crystal; symmetry; system; method; remark; result
HfNiGe₂(100) surface; Pmn2₁, #31; film thickness 7.8 Å; r2SCAN meta-GGA; -; mean density of states in a window of roughly ±0.2 eV centred on E_F 0.523 states/eV per atom
LiBa₂Fe₂N₃; C2/c, #15; -; r2SCAN meta-GGA; -; "mean force-constant self-term for Li 68 N/m; mean force-constant self-term for Ba 86 N/m; mean force-constant self-term for Fe 245 N/m; mean force-constant self-term for N 166 N/m"
Y₂CBr₂; R3̄m, #166; Ge_C, 1 in every 7 substituted; r2SCAN meta-GGA; doubtful: it includes the strain energy of another functional's geometry; substitutional energy 0.15 eV
a-Y₄₀O₆₀ (at.%); -; Ga_Y, site-to-site average; HSE06 hybrid DFT; "this method missed its lab check; a learned potential made the glass"; "vertical transition level (-1 → 0) relative to the valence band maximum 2.00 eV; unrelaxed charge transition level, energy below E_CBM, -1 → 0 in the -1 geometry 3.20 eV; vertical transition level (-1 → -2) relative to the valence band maximum 4.85 eV; unrelaxed charge transition level, energy below E_CBM, -1 → -2 in the -1 geometry 0.34 eV; vertical transition level (-2 → -1) relative to the valence band maximum 1.92 eV; unrelaxed charge transition level, energy below E_CBM, -2 → -1 in the -2 geometry 3.28 eV"
HfIn₃N₄; Pm3̄m, #221; +1.6% (110) biaxial strain; DFT (PBEsol); -; mean atomic volume 12.9 Å³ per atom
Sr₂SiS₄; P2₁/m, #11; -; r2SCAN meta-GGA; -; "shortest Si–S bond length 2.12 Å; shortest Sr–S bond length 2.95 Å"
rhombohedral lanthanum tungsten nitride; -; -; the RPA on formation and cohesion (on r²SCAN's orbitals); -; RPA energy of formation ΔE_f -1.02 eV per atom
double perovskite Cs₂NaErBr₆; -; -; r²SCAN+rVV10; 4f levels left out; "energy above the convex hull 0.0 meV/atom; D_calc 4.47 g/cc"